Simulation summary

* Al-Hf-Y-O glass (cation ratio Al:Hf:Y = 54:37:9): r2SCAN (remark: a learned potential made the glass) static relative permittivity εr 13.843
* SrCa3FePtO8 (space group Amm2, No. 38): r2SCAN density of states N(E) averaged over approximately EF ± 0.4 eV 0.255 states/eV per atom, spin polarization P close to the Fermi level 10.70 %, largest local magnetic moment (spin contribution) 3.345 μB
* Au4HgP10 (space group R3m, No. 160): r2SCAN gold 5d density of states at the Fermi energy per eV per gold atom 0.35, mercury 5d density of states at the Fermi energy per eV per mercury atom 0.079, phosphorus 3p density of states at the Fermi energy per eV per phosphorus atom 0.39
* CdVF6 (space group P-1, No. 2): HSE06 maximum absolute local magnetic moment on V (atomic-sphere integration) 0.78 μB
* triclinic NaTiSi2O6, evaluated at temperature T = 600 K: r²SCAN+U intragrain lattice thermal conductivity along a for a grain size of 100 nm 4.3 W/mK, phonon thermal conductivity in the b direction inside one 100 nm grain 2.4 W/mK, c-axis κph within one 100 nm crystallite 2.4 W/mK
* Rb2SeSO5 (space group P1, No. 1): PBEsol static dielectric constant ε0 6.2
* Nb2Zn3Ga (space group R-3m, No. 166), hafnium at the niobium position, 1-in-8 replacement: r2SCAN energy of substitution -0.12 eV
* Sb2Se2S (space group R3m, No. 160), p-type conduction: r²SCAN + spin-orbit coupling (remark: The undoped crystal's own electrons and holes change the coefficient by 10 μV/K or more up to 10¹⁸ per cm³ at 600 K and up to 10¹⁹ at 900 K, and the second set's often at heavier doping and lower temperature too. Those values hang on the gap, and on giving electrons and holes the same relaxation time. r2SCAN usually makes a gap too narrow. HSE06 gives these bands a gap of 0.55 eV) thermopower at room temperature for a doping level of 1e+18 cm⁻³ 504 uV/K, thermopower at room temperature for a doping level of 1e+19 cm⁻³ 319 uV/K, thermopower at room temperature for a doping level of 1e+20 cm⁻³ 178 uV/K, thermopower at room temperature for a doping level of 1e+21 cm⁻³ 56 uV/K